When SnInAgSe3 (space group Cmcm) is calculated with r2SCAN+rVV10, the volume of the conventional unit cell (Z = 4) is 594.0 Å³. When Zn5S2SeTe2 (space group R3m) is calculated with LDA, the volume of the conventional unit cell (hexagonal axes) is 671.3 Å³ and the number of formula units Z is 3. We ran PBE on Li3SbTe4 (space group Pmm2) and found that its volume of the conventional unit cell (Z = 1) is 264.3 Å³. We ran MACE-MPA-0 (machine-learned potential) on Ga3LiAs2Se2 (space group P-4m2) and found that its volume of the conventional unit cell is 190.5 Å³ and its number of formula units Z is 1.